First-principles data

CoRb₂O₃ (space group Cmcm, No. 63) / r²SCAN+rVV10 / volume: 19.4 Å³ per atom